Calculated properties

In experiments on Tl4V2O7 (phase not stated), the density is 8.21 g/cm³ (292 K). r2SCAN+rVV10 gives Tl4V2O7 (P63mc) a theoretical density of 6.99 g/cc and a crystal binding energy relative to isolated atoms of 4.82 eV atom⁻¹.

DFT-r2SCAN gives BBi₂O₅ (Cmc2₁) a width of the photon-energy interval showing hyperbolic behaviour of 0.46 eV, a metric chroma (C*) of 6, a CIE L* of 42, an a* (CIE 1976 L*a*b*) of -6, a colour coordinate b* of -2 and a lowest principal plasma energy of 1.18 eV.

r2SCAN+U predicts that Br₄MnRb₂ (I4/mmm) has a theoretical density of 3.70 g/cc and a decomposition energy ΔE_d (compound minus competing phases) of 7 meV atom⁻¹.

SevenNet-l3i5 (machine-learned potential) gives TiAl3-type Ga₃Ta a ΔE_f of -0.17 eV atom⁻¹.

r2SCAN gives SnS with 50% SnSe, doped with 10^16 cm⁻³ Na, grown at 320 °C with anion share 1 a log₁₀ of the valence-band hole concentration in cm⁻³ of 19.48, a log₁₀ of the solubility C_sol in cm⁻³ of 20.07 and a μ − μ_sat of -0.582 eV.

DFT-PBEsol predicts that a neutral B vacancy (next to 2 B, 4 Co and 3 Ni) in FeCo2NiB4 (Amm2) (24-atom cell, from the pure elements) has a defect formation energy of 1.09 eV.

DFT-HSE06 predicts that Hg₃Li₈S₇ (C2/m) has a calculated smallest direct band-gap energy E_g,dir of 2.94 eV.

DFT-PBEsol predicts that a neutral Zr-on-Hf antisite in HfZr2S6 (P-3m1) (36-atom cell, from the pure elements) (remark: doubtful) has a defect formation energy of -0.20 eV.

LDA+SOC predicts that beta-Sn (I41/amd) (at 1.5 GPa) has a N(E) within ~0.2 eV of E_F of 0.452 states/eV per atom and an average electron speed at the Fermi level of 12.69 10⁵ m/s.

HSE06@PBE predicts that K4ZnAs2 (R-3m) has a calculated E_gap of 1.34 eV.

DFT-r2SCAN predicts that Rb2AgCuF6 (Fm-3m) has a saturation magnetisation μ_0M_s of 0.00 T and a FM stabilisation energy against the most favourable competing order of -51.9 meV per magnetic atom.

DFT-r2SCAN gives InScN2 (P3m1) a ΔE_f of -0.99 eV atom⁻¹.